1. Sn4AsP3 [Pm-3m]: SevenNet-0 (machine-learned potential) volume of the unit cell 179.1 Å³, number of formula units Z 1